First-principles data

When nickel tantalate (NiTa2O6) (P321) is calculated with r²SCAN+U, the average self-force constant of Ni is 205 N/m, the average self-force constant of Ta is 482 N/m and the average self-force constant of O is 236 N/m.

When Sr(ClO4)2·4H2O (P-1) is calculated with r²SCAN+rVV10, the elastic modulus c11 is 44.7 GPa, the elastic modulus c12 is 30.0 GPa, the elastic modulus c13 is 14.3 GPa, the elastic modulus c22 is 43.3 GPa, the elastic modulus c23 is 18.6 GPa and the elastic modulus c33 is 33.3 GPa.